Crystal & Space group & Method & Result \\
\hline
trigonal Pd₂ZrLaSb₂ & #164 & r²SCAN & conventional cell volume 136.0 Å³; number of atoms in the cell 6 \\
BaGe2NbN5 & P212121 & r²SCAN+rVV10 & unit cell volume 552.6 Å³; number of atoms in the cell 36 \\
Al3GaSb3P & R3m & optB88-vdW & cell volume V (hexagonal axes, 24 atoms) 663.5 Å³ \\
NaPF6 & R-3 & GGA-PBE & volume of the unit cell (hexagonal axes) 351.1 Å³; number of formula units Z 3 \\